First-principles data

1. HfBa2Se3S in Immm: r2SCAN+rVV10 shifted to the HSE06 gap long-wavelength index of refraction 2.61, ε_inf 6.83, RI at 589 nm 2.96, birefringence in the long-wavelength limit 0.044, birefringence at 589 nm 0.097, direct optical absorption onset E_onset at 1 μm⁻¹ 1.64 eV
2. Sr8Mn2PtN8 in C2/m: r2SCAN shear modulus 35.5 GPa, tensile modulus 90.8 GPa, Poisson's ratio 0.28, volumetric mass density 5.18 g cm⁻³, bulk modulus B 67.7 GPa, elastic anisotropy index Aᵁ 0.21
3. PtLaCd2 in Cmcm: HSE06 density of states N(E) averaged over approximately EF ± 0.2 eV 0.333 states/eV per atom
4. Cr(110) on BN(0001) (layered boron nitride structure): r2SCAN+rVV10 (remark: this method failed its lab check) separation work 0.29 J/m², metal–substrate work of adhesion Wa (not exceeding 2σ_metal) 0.29 J/m², contact angle 155 °
5. GaBa in R-3m: r2SCAN+rVV10 exfoliation energy per unit area 44.2 meV Å⁻²
6. Cs2Ni3S4 in P63/mmc, interstitial Li: r2SCAN+rVV10 with HSE06 band edges (remark: further charges may be stable) unpaired electron count at charge +1 0.00, unpaired electron count at charge 0 1
7. Co4La11Ge6 in C2/m: r2SCAN electronic DOS at the Fermi energy 0.47 per eV per atom
8. Ni2Sc3Y in C2/m: r2SCAN optical reflectivity R at 450 nm 47 %, optical reflectivity R at 550 nm 48 %, optical reflectivity R at 633 nm 50 %, optical reflectivity R at 650 nm 51 %
9. V3Ag2SeS6 in Amm2: r2SCAN V/N 17.7 Å^3/atom
10. TiAu4 in I4/m, -0.75% uniaxial strain along [100]: r2SCAN (remark: without LO-TO splitting) highest Γ-point phonon frequency 202 cm-1
11. FrInBi2 in C2/c: r2SCAN+rVV10 CIE 1976 lightness 72, a* value -3, CIELAB yellow-blue coordinate b* -3, chroma (C*ab) 4
12. Ge3SiC2 in Imm2: HSE06 theoretical energy gap 0.00 eV